First-principles data

Q: What does r²SCAN+D3(BJ) give for W3MoS6Te2 (Pm)?
A: The average distance between S and its 3 nearest neighbours is 2.410 angstrom.

Q: What does r2SCAN give for ZrWSn2Se4S4 (P2) (2 + 2 superlattice)?
A: The average distance between S and its 3 nearest neighbours is 2.557 angstrom and the average distance between Se and its 3 nearest neighbours is 2.696 angstrom.